At the r2SCAN level, PdRh3Sb4Sr2 (P-4m2, #115) shows a ΔE_hull of 10 meV per atom, an atomisation energy per atom of 4.21 eV/atom, a N(EF) of 0.51 per eV per atom, a bare Sommerfeld coefficient of 12.0 mJ/(mol K²), a density ρ of 7.98 g/cm^3 and an energy of formation including the spin-orbit interaction of -0.789 eV/atom.

According to r2SCAN, W3CoB3 (Cmcm) has a ΔE_hull of 0.0 meV per atom, an atomisation energy per atom of 7.17 eV/atom, a N(EF) of 0.38 per eV per atom, a bare Sommerfeld coefficient of 6.30 mJ/(mol K²), a density ρ of 14.94 g/cm^3 and an energy of formation including the spin-orbit interaction of -0.409 eV/atom.

According to r2SCAN, MnNiPtIn (F-43m) has a ΔE_hull of 105 meV per atom, an atomisation energy per atom of 4.39 eV/atom, a N(EF) of 0.62 per eV per atom, a bare Sommerfeld coefficient of 5.84 mJ/(mol K²), a density ρ of 11.58 g/cm^3 and an energy of formation including the spin-orbit interaction of -0.387 eV/atom.

At the PBEsol+DMFT level, the (001) Al7NiTi4 surface (Immm, #71) (12.0 Å film) shows a linear specific heat coefficient γ of 30.86 mJ/(mol K²).

According to r2SCAN, CuInMg2 (I4/mmm, #139) has a ΔE_hull of 97 meV per atom, an atomisation energy per atom of 2.46 eV/atom, a N(EF) of 0.29 per eV per atom, a bare Sommerfeld coefficient of 2.76 mJ/(mol K²) and a density ρ of 5.04 g/cm^3.

At the r2SCAN level, HfIn2Ni4Zr (P-6m2, #187) shows a ΔE_hull of 40 meV per atom, an atomisation energy per atom of 4.85 eV/atom, a N(EF) of 0.60 per eV per atom, a bare Sommerfeld coefficient of 11.36 mJ/(mol K²), a density ρ of 9.66 g/cm^3 and an energy of formation including the spin-orbit interaction of -0.421 eV/atom.

At the r2SCAN level, In4Sn5 (C2/m, #12) shows an atomisation energy per atom of 2.82 eV/atom, a N(EF) of 0.41 per eV per atom, a bare Sommerfeld coefficient of 8.73 mJ/(mol K²), a density ρ of 7.15 g/cm^3 and an energy of formation including the spin-orbit interaction of 0.061 eV/atom.

At the r2SCAN level, AgGa2 (P-3m1, #164) shows a ΔE_hull of 53 meV per atom, an atomisation energy per atom of 2.80 eV/atom, a N(EF) of 0.26 per eV per atom, a bare Sommerfeld coefficient of 1.80 mJ/(mol K²) and a density ρ of 7.97 g/cm^3.

At the r2SCAN level, CaCu10La (Pmmm, #47) shows a ΔE_hull of 0.0 meV per atom, an atomisation energy per atom of 3.87 eV/atom, a N(EF) of 0.46 per eV per atom, a bare Sommerfeld coefficient of 13.1 mJ/(mol K²) and a density ρ of 7.46 g/cm^3.

At the PBEsol level, Ba2O6ScTi (Fm-3m, #225) shows a lowest zone-center optical phonon frequency (negative if imaginary) of 116.2 cm^-1, an average linear CTE at room temperature of 9.606 ppm/°C, a Gruneisen gamma at room temperature of 1.637, a heat capacity Cp at room temperature of 217.9 J/(mol K) and an entropy at 298.15 K of 241.6 J/(mol K).

According to r2SCAN, GdInO3 (Pnma) has a 50 K vibrational entropy of 11.0 J/(mol K), a 100 K vibrational entropy of 35.0 J/(mol K), a 200 K vibrational entropy of 81.5 J/(mol K), a 298 K vibrational entropy of 119.0 J/(mol K), a 600 K vibrational entropy of 197.0 J/(mol K) and a 1000 K vibrational entropy of 258.5 J/(mol K).

At the r2SCAN level, NaCl-type protactinium mononitride (PaN) shows a ΔE_hull of 0.0 meV per atom, an atomisation energy per atom of 7.37 eV/atom, a N(EF) of 0.55 per eV per atom, a bare Sommerfeld coefficient of 2.60 mJ/(mol K²), a density ρ of 13.46 g/cm^3 and an energy of formation including the spin-orbit interaction of -1.805 eV/atom.

According to PBEsol+DMFT, the (110) ordered Ta0.375Nb0.625 surface (P4/mmm, #123) (4.6 Å film) has a linear specific heat coefficient γ of 3.190 mJ/(mol K²).

At the r2SCAN level, ZrOs (Pm-3m) shows a heat capacity Cv at 50 K of 12.2 J/(mol K), a heat capacity Cv at 100 K of 31.6 J/(mol K), a heat capacity Cv at 200 K of 44.0 J/(mol K), a heat capacity Cv at 298 K of 47.0 J/(mol K), a heat capacity Cv at 600 K of 49.2 J/(mol K) and a heat capacity Cv at 1000 K of 49.6 J/(mol K).

At the r2SCAN level, CaRhSr (Pmma, #51) shows a ΔE_hull of 48 meV per atom, an atomisation energy per atom of 3.35 eV/atom, a N(EF) of 0.49 per eV per atom, a bare Sommerfeld coefficient of 3.45 mJ/(mol K²) and a density ρ of 4.47 g/cm^3.

At the r2SCAN level, LaYbZn2 (Fm-3m, #225) shows a ΔE_hull of 0.0 meV per atom, an atomisation energy per atom of 2.58 eV/atom, a N(EF) of 0.83 per eV per atom, a bare Sommerfeld coefficient of 7.84 mJ/(mol K²), a density ρ of 7.44 g/cm^3 and an energy of formation including the spin-orbit interaction of -0.362 eV/atom.

At the r2SCAN level, AuIn2Zn (Amm2, #38) shows a ΔE_hull of 92 meV per atom, an atomisation energy per atom of 2.56 eV/atom, a N(EF) of 0.30 per eV per atom, a bare Sommerfeld coefficient of 2.80 mJ/(mol K²), a density ρ of 9.83 g/cm^3 and an energy of formation including the spin-orbit interaction of -0.148 eV/atom.

According to r2SCAN, GaLa2Ni4Si (P-3m1, #164) has a ΔE_hull of 23 meV per atom, an atomisation energy per atom of 4.81 eV/atom, a N(EF) of 0.72 per eV per atom, a bare Sommerfeld coefficient of 13.60 mJ/(mol K²) and a density ρ of 7.09 g/cm^3.

At the r²SCAN+rVV10 level, SbSe (P-3m1, #164) shows a ΔE_hull of 22 meV per atom, an atomisation energy per atom of 2.97 eV/atom, a N(EF) of 0.03 per eV per atom, a bare Sommerfeld coefficient of 0.14 mJ/(mol K²), a density ρ of 5.94 g/cm^3 and an energy of formation including the spin-orbit interaction of -0.212 eV/atom.

According to r2SCAN, AlFeLa2 (Cm, #8) has a ΔE_hull of 230 meV per atom, an atomisation energy per atom of 4.05 eV/atom, a N(EF) of 0.47 per eV per atom, a bare Sommerfeld coefficient of 4.44 mJ/(mol K²) and a density ρ of 5.36 g/cm^3.

Experiment gives AlAs (F-43m) a linear thermal expansion coefficient of 5.2 10⁻⁶/K (300 K), a Grüneisen parameter of 0.66 (high-temperature value, thermal expansion) and a heat capacity of 10.95 cal/(mol K) (298 K). Experiment gives AlAs (sphalerite, F-43m) a linear thermal expansion coefficient of 5.2 10⁻⁶/K (300 to 1100 K, mean, from lattice parameter data). According to PET-OMAD-S (machine-learned potential), WZ aluminium arsenide (AlAs) has a lowest zone-center optical phonon frequency (negative if imaginary) of 63.18 cm^-1, an average linear CTE at room temperature of 2.346 ppm/°C, an in-plane (⊥ c) coefficient of linear thermal expansion at room temperature of 3.698 ppm/°C, a c-axis coefficient of thermal expansion (CTE) at room temperature of -0.357 ppm/°C, a Gruneisen gamma at room temperature of 0.305 and a heat capacity Cp at room temperature of 44.34 J/(mol K).

According to r2SCAN, CuAu8Al2 (P-1) has a ΔE_hull of 31 meV per atom, an atomisation energy per atom of 3.67 eV/atom, a N(EF) of 0.26 per eV per atom, a bare Sommerfeld coefficient of 6.8 mJ/(mol K²), a density ρ of 15.06 g/cm^3 and an energy of formation including the spin-orbit interaction of -0.182 eV/atom.

According to r2SCAN, ordered BaSe0.5Te0.5 (R-3m, #166) has a lowest zone-center optical phonon frequency (negative if imaginary) of 70.53 cm^-1, an average linear CTE at room temperature of 13.97 ppm/°C, a Gruneisen gamma at room temperature of 1.423, a heat capacity Cp at room temperature of 49.98 J/(mol K) and an entropy at 298.15 K of 95.94 J/(mol K).

At the r²SCAN+rVV10 level, amorphous Ga15.4In13.7Zn13.7O57.3 (remark: a learned potential made the glass) shows a vibrational entropy at 300 K of 2.62 k_B per atom and a zero-point vibrational energy (ZPVE) of 63.2 meV per atom.

At the PET-OMAD-S (machine-learned potential) level, MgGeP2 (I-42d) shows a lowest zone-center optical phonon frequency (negative if imaginary) of 96.75 cm^-1, an average linear CTE at room temperature of 3.950 ppm/°C, a Gruneisen gamma at room temperature of 0.478, a heat capacity Cp at room temperature of 87.52 J/(mol K) and an entropy at 298.15 K of 105.96 J/(mol K).

At the PBEsol+DMFT level, Ni3Si5V3W (R3m, #160) shows a linear specific heat coefficient γ of 40.66 mJ/(mol K²).

According to r²SCAN+rVV10, Ag5Br12Mn (C2/m, #12) has a ΔE_hull of 40 meV per atom, an atomisation energy per atom of 2.49 eV/atom, a N(EF) of 0.62 per eV per atom, a bare Sommerfeld coefficient of 26.3 mJ/(mol K²) and a density ρ of 5.39 g/cm^3.

At the PBEsol+DMFT level, Pt2V (Cmcm, #63) shows a linear specific heat coefficient γ of 8.814 mJ/(mol K²).

According to r2SCAN, LaCe2YN4 (P2/m) has a ΔE_hull of 26 meV per atom, an atomisation energy per atom of 6.09 eV/atom, a N(EF) of 0.47 per eV per atom, a bare Sommerfeld coefficient of 8.88 mJ/(mol K²) and a density ρ of 7.13 g/cm^3.

According to r2SCAN, Al4Ni5V (P4/mmm, #123) has a ΔE_hull of 22 meV per atom, an atomisation energy per atom of 4.79 eV/atom, a N(EF) of 0.53 per eV per atom, a bare Sommerfeld coefficient of 12.4 mJ/(mol K²) and a density ρ of 6.34 g/cm^3.

According to PBEsol+DMFT, Ga2PtRhTi2 (P-6m2, #187) has a linear specific heat coefficient γ of 10.896 mJ/(mol K²).

According to r2SCAN, Mo3Rh6V (P21/m, #11) has a ΔE_hull of 19 meV per atom, an atomisation energy per atom of 5.69 eV/atom, a N(EF) of 0.68 per eV per atom, a bare Sommerfeld coefficient of 16.0 mJ/(mol K²) and a density ρ of 11.26 g/cm^3.